Calculated properties

Task: estimate the r2SCAN+rVV10 with HSE06 band edges result for the MgTe (10-10) [P63mc]/La2O2Te (101) [I4/mmm] heterointerface.
Answer: valence band offset of the film with respect to the substrate -0.317 eV and conduction band offset of the film with respect to the substrate 0.179 eV

Task: estimate the r2SCAN result for tetragonal MnCo4Si3 (manganese cobalt silicide) (P4/mmm).
Answer: compression modulus 237 GPa

Task: estimate the PBEsol result for LiAuCl2 (I-42d) (remark: without LO-TO splitting).
Answer: highest Γ-point phonon frequency 353 cm⁻¹

Q: What does HSE06+D3 give for a V_S^{0} center in monoclinic WMoS4 (tungsten molybdenum sulfide) (Pm)?
A: The M_tot(with vacancy) − M_tot(pristine) is 0.00 μB.

Task: estimate the BEEF-vdW result for In5BP4Sb2 (Pm).
Answer: ΔE_f -0.04 eV atom⁻¹

Task: estimate the r2SCAN result for monoclinic Ta2MoCN2 (Pm).
Answer: intrinsic resistivity at 300 K 19.3 uOhm cm

Q: What does r2SCAN+U give for cubic Sr2BiFeO6 (strontium bismuth iron oxide) (Fm-3m)?
A: The energy above the convex hull is 32 meV/atom, the mass per unit volume is 6.68 g/cm³ and the DFT+SOC formation energy is -2.107 eV atom⁻¹.

Task: estimate the r2SCAN+U result for rhombohedral BaFeF6 (barium iron fluoride) (R-3m).
Answer: CIE 1976 lightness 35, CIELAB a* 0.00, b* 9 and CIELAB chroma 9

Task: estimate the r2SCAN shifted to the HSE06 gap result for K2ZrTiO5 (Cmc21).
Answer: long-wavelength limit of the optical refractive index n_∞ 1.85, clamped-ion dielectric permittivity ε(∞) 3.43, n at 589 nm 1.89, birefringence Δn at long wavelengths 0.016, Δn(589 nm) 0.022 and Abbe coefficient 35

Task: estimate the r2SCAN+rVV10 with HSE06 band edges result for I4/mmm WSi2(110) on P-3m1 La2O3(0001) (remark: this method failed a lab check: a barrier's change between two metals on one substrate).
Answer: Schottky barrier to the conduction band 1.96 eV and Schottky barrier to the valence band 3.32 eV

Task: estimate the PBEsol+DMFT result for orthorhombic BaCu3O4 (barium copper oxide) (Cmmm).
Answer: largest screened d-shell local moment in the paramagnetic phase 0.463 μB and largest unscreened (instantaneous) d-shell local moment 0.909 μB

Task: estimate the TM result for orthorhombic Ti2PtAl3 intermetallic (Cmmm).
Answer: near-Fermi-level density of states (DOS, window half-width ≈ 0.2 eV) 0.649 states/eV per atom

Task: estimate the r2SCAN result for HfS2 (Fd-3m) (at 600 K).
Answer: median heat-carrier MFP 36 nm, median speed of heat-carrying phonons 2.0 km/s and median phonon scattering time for heat-carrying modes 16 ps

Task: estimate the r2SCAN+rVV10 result for monoclinic Pu(SO4)(TeO3) (P21/c).
Answer: ΔE_f -2.05 eV atom⁻¹

Task: estimate the r2SCAN with HSE06 band edges result for a F_Se center in orthorhombic Na2PtSe2 (sodium platinum selenide) (Cmc21) (Wyckoff site 4a, x = 0, y = 0.05, z = 0.26).
Answer: ZPL energy for electron capture by the 0 charge state 1.04 eV, relaxation energy for electron capture in charge state 0 0.93 eV, avg. phonon energy (e⁻ capture at q = 0) 9 meV, lower bound on the Huang–Rhys factor S for electron capture in charge state 0 102.7 and classical barrier for electron capture by multiphonon emission at a center of charge 0 0.00 eV

Q: What does HSE06 give for electron carriers in tetragonal HoBi2O4Cl (P4/mmm)?
A: The largest ratio of power factor to scattering time at 300 K is 2.3 ×10¹⁰ W/(m K² s), the largest ratio of power factor to scattering time at 600 K is 6.4 ×10¹⁰ W/(m K² s) and the largest ratio of power factor to scattering time at 900 K is 12 ×10¹⁰ W/(m K² s).

Q: What does r2SCAN give for the (110) surface of ZnCo2F6 (P42/mnm)?
A: The E_vac − E_VBM is 6.08 eV.

Q: What does PET-OMat-S (machine-learned potential) give for tetragonal MgHg2BeTe4 (magnesium mercury beryllium telluride) (P-4m2)?
A: The ΔE_f is -0.34 eV atom⁻¹.

Task: estimate the r2SCAN+rVV10 result for tetragonal CsPbInBr4 (cesium lead indium bromide) (I4mm).
Answer: per-atom electron population of the occupied Cs(5p) states 6.0, cesium 5p band centre (filled states only, valence band top at zero) -7.84 eV, per-atom electron population of the occupied Pb(6s) states 1.9, lead 6s band centre (filled states only, valence band top at zero) -6.86 eV, per-atom electron population of the occupied Pb(6p) states 1.5 and per-atom electron population of the occupied In(5s) states 2.0

Q: What does r2SCAN+rVV10 give for a (100) slab of tetragonal NbTe4 (niobium telluride) (P4/mcc) (terminated by Te over Te and Nb)?
A: The outward displacement of the outermost Te atoms relative to the slab centre is -0.05 Å.

Q: What does r2SCAN give for monoclinic Na4LiCl5 (sodium lithium chloride) (C2/m)?
A: The hole mass along the b-axis is 2.9 mₑ, the m_h* (15° from c) is 3.1 mₑ and the hole effective mass m_h* at 15° from the (100) normal is 3.2 mₑ.

Task: estimate the r2SCAN+rVV10 and r2SCAN result for trigonal Se (P3121).
Answer: longitudinal piezoelectric e constant maximised over direction 0.51 C m⁻², highest longitudinal piezoelectric charge constant d 63.6 pC/N, largest shear piezoelectric strain coefficient 131 pC/N, absolute hydrostatic piezoelectric constant d_h 0.0 pC/N, largest longitudinal open-circuit electric field per unit uniaxial stress 423 mV m/N and largest electromechanical coupling k_t² 11.7 %

Task: estimate the r2SCAN+rVV10 result for rhombohedral In3AsS6 (R-3m).
Answer: magnetic moment 0.00 μB per atom

Q: What does r2SCAN+rVV10 with HSE06 band edges give for F on Se's site in BaSb2Se4 (P21/c) (site 4e at 0.23 0.16 0.57, in the growth that favours it most)?
A: The defect formation energy at the valence band maximum (q = +1) is 0.36 eV, the defect formation energy at the valence band maximum (q = 0) is 1.41 eV and the defect formation energy at the valence band maximum (q = -1) is 2.06 eV.

Task: estimate the r2SCAN+rVV10 result for monoclinic C8H6Cl4CuN4 (P21/c).
Answer: main component V_zz of the EFG tensor at Cu -10.7 ×10²¹ V/m², EFG asymmetry parameter η at the Cu site 0.16, magnitude of the Cu quadrupole coupling constant 57.0 MHz and highest ν_NQR(Cu) 28.6 MHz

Task: estimate the r2SCAN with HSE06 band edges result for a H_i center in monoclinic ZnAu2F8 (zinc gold fluoride) (P21/c) (under the most favorable growth conditions for the defect).
Answer: defect formation energy at mid-gap 0.96 eV

Task: estimate the r2SCAN+rVV10 result for a (100) slab of cubic Ba4O3 (barium oxide) (P-43m) (terminated by half a plane of O over 2 Ba).
Answer: surface energy σ 0.30 J/m²

Q: What does r2SCAN give for CsMgAsS3 (P21/m)?
A: The r2SCAN E_g w/o SOC is 1.54 eV.

Task: estimate the r2SCAN result for monoclinic MgAgGa3 intermetallic (P21/m).
Answer: main component V_zz of the EFG tensor at Mg 0.74 ×10²¹ V/m², EFG asymmetry parameter η at the Mg site 0.56, magnitude of the Mg quadrupole coupling constant 3.55 MHz, highest ν_NQR(Mg) 1.01 MHz, main component V_zz of the EFG tensor at Ag -4.61 ×10²¹ V/m² and EFG asymmetry parameter η at the Ag site 0.67

Task: estimate the HSE06 result for cubic ScRhCuZn intermetallic (F-43m).
Answer: volume per atom 15.0 Å^3/atom

Q: What does G0W0@r2SCAN give for trigonal Sc4In2O9 (scandium indium oxide) (P-3c1)?
A: The calculated E_g,dir − E_g (G0W0, no excitonic effects) is 0.00 eV.

Q: What does r2SCAN give for tetragonal Ni2IrSb (nickel iridium antimonide) (P4/mmm)?
A: The per-atom electron population of the occupied Ni(3d) states is 8.9, the occupied Ni 3d band center relative to the Fermi level is -1.88 eV, the per-atom electron population of the occupied Ir(5d) states is 8.2, the occupied Ir 5d band center relative to the Fermi level is -3.21 eV, the per-atom electron population of the occupied Sb(5s) states is 1.6 and the occupied Sb 5s band center relative to the Fermi level is -11.09 eV.